Simulation summary

With r2SCAN+rVV10, we obtain for Fr1 Mg1 Sb1 in P4/nmm a convex hull distance ΔE_hull of 0.0 meV atom⁻¹, a mass density of 5.55 g cm⁻³ and a SOC-corrected formation energy of -0.719 eV atom⁻¹. With revPBE+D3, we obtain for Mn5Si3O12 in Ia-3d (remark: D3 may have made this false; in its own antiferromagnetic order) a net magnetization of 0.00 μB/atom. Calculations on In3 Sc2 in P4/m with DFT-PBEsol yield a net magnetization of 0.00 μB/atom. Calculations on As1 Se2 Sn4 Te1 in P2/m with r2SCAN+rVV10 yield a density of states at the Fermi level with spin-orbit coupling of 0.33 per eV per atom. With r2SCAN+rVV10, we obtain for a film of monoclinic Cu2GeSe3(010) on orthorhombic Rb2ZnCl4(001) a separation work of 0.248 J/m2, a minimum interfacial distance of 2.48 Å and an interface dipole of 0.723 eV. With HSE06+D3(BJ), we obtain for a neutral Br interstitial in WCl3Br in Immm (30-atom cell) (remark: doubtful) a calculated largest E_g near the Fermi energy of 0.787 eV. Calculations on As2 Hf1 S2 in R-3m with hybrid DFT (HSE06) yield a calculated smallest direct gap of 1.46 eV. With DFT (r2SCAN), we obtain for Ir2 Mn1 Ni1 in I-4m2 an electronic density of states at the Fermi level N(E_F) of 1.08 per eV per atom. With SevenNet-l3i5 (machine-learned potential), we obtain for K4Ga3BC4 in Imm2 (remark: doubtful: it relaxed to a cell whose proportions differ from the given one's by over 8%) a maximum zone-centre vibrational frequency of the computational cell of 1003 cm^-1 and an alloy formation enthalpy from the P63/mmc parent compounds KBC and KGaC of 89.64 meV atom⁻¹. Calculations on Ag1 Al1 Ca1 Ga2 in I-4m2 with DFT (r2SCAN) yield a 4d orbital population per Ag atom (occupied states) of 9.7, an occupied Ag 4d band center relative to the Fermi level of -5.29 eV, a 4s orbital population per Ga atom (occupied states) of 1.2, an occupied Ga 4s band center relative to the Fermi level of -6.79 eV, a 4p orbital population per Ga atom (occupied states) of 2.7 and an occupied Ga 4p band center relative to the Fermi level of -2.64 eV. Calculations on Nd1 Se2 in P21/c with r2SCAN+rVV10 yield a K/G of 1.78, a longitudinal wave velocity of 4.38 km s⁻¹, a transverse wave speed c_T of 2.48 km s⁻¹, a Debye sound velocity v_D of 2.76 km s⁻¹, a T_Debye of 282 K and a κ_ph,min of 0.61 W/(m·K). With DFT (r2SCAN), we obtain for Hf3Fe2Ir in P4/mmm a bulk elastic modulus of 175 GPa. With hybrid DFT (HSE06), we obtain for a (10-10) slab of majindeite (Mg2Mo3O8) (a half layer of O termination above O, from the bulk band edges) a surface electron affinity χ of 4.15 eV. Calculations on a Ga0.3125Al0.6875Sb/Ga0.4375Al0.5625Sb heterostructure, pseudomorphic on Al0.25Ga0.75Sb(001) with HSE06+SOC yield a conduction band offset of Ga0.4375Al0.5625Sb with respect to Ga0.3125Al0.6875Sb of -0.068 eV, a valence band offset of Ga0.3125Al0.6875Sb with respect to Ga0.4375Al0.5625Sb of -0.054 eV, a calculated energy gap of Ga0.3125Al0.6875Sb of 1.358 eV and a calculated energy gap of Ga0.4375Al0.5625Sb of 1.236 eV. Calculations on the B1 Mn2 O4 (11-1) surface in P21/c (O termination above OB, from the bulk band edges) with hybrid DFT (HSE06) yield a surface ionization energy of 5.73 eV. Calculations on Gd1 Mo5 O8 in P21/c with r2SCAN+U yield a convex hull distance ΔE_hull of 200 meV atom⁻¹ and a mass density of 7.15 g cm⁻³. Calculations on Sb1 Se2 Tl1 in P21/m with r2SCAN+rVV10 yield a C44 of 5.4 GPa, a C55 of 9.2 GPa, a C66 of 37.5 GPa, a C15 of -0.2 GPa, a C25 of 0.0 GPa and a C35 of -2.4 GPa. Calculations on Ni2 O14 P4 Si1 in C2/c with r2SCAN+U yield a bulk elastic modulus of 79 GPa. Calculations on C6 La1 Y2 in C2/m with DFT (r2SCAN) yield a mean Bader charge on lanthanum atoms of 1.79 e, a mean Bader charge on yttrium atoms of 1.98 e and a mean Bader charge on carbon atoms of -0.96 e. With r2SCAN+U, we obtain for Mg1 O13 P3 V3 in P21/m a 3d orbital population per V atom (occupied states) of 3.1, a barycentre of the filled part of the V 3d band referenced to the valence band edge E_v of -2.64 eV, a 3p orbital population per P atom (occupied states) of 1.0, a barycentre of the filled part of the P 3p band referenced to the valence band edge E_v of -7.36 eV, a 2p orbital population per O atom (occupied states) of 5.1 and a barycentre of the filled part of the O 2p band referenced to the valence band edge E_v of -5.07 eV. With DFT (r2SCAN), we obtain for LaPt2GaSi in P4/nmm a mean Bader charge on lanthanum atoms of 1.65 e, a mean Bader charge on platinum atoms of -1.45 e, a mean Bader charge on gallium atoms of 0.42 e and a mean Bader charge on silicon atoms of 0.84 e. With DFT (r2SCAN), we obtain for Ga1 N3 Zn3 in P-6m2 a net magnetization of 0.00 μB/atom. Calculations on Sc in place of Ni at the interface of NiSi(101) on Si(111) (1.95×10¹⁴ per cm²) with hybrid DFT (HSE06) (remark: another sort of site lies lower; a lone dopant may differ; an idealized interface; the same calculation in r2SCAN failed its lab check) yield a Φ_Bn of 0.39 eV and a Φ_Bp of 0.77 eV. Calculations on Y2Sc2Ga2O in I4/mmm with DFT (r2SCAN) (remark: metallic, and in good metals electrons carry most of the heat) yield a K/G of 1.37, a longitudinal wave velocity of 5.89 km s⁻¹, a transverse wave speed c_T of 3.58 km s⁻¹, a Debye sound velocity v_D of 3.96 km s⁻¹, a T_Debye of 432 K and a κ_ph,min of 0.98 W/(m·K).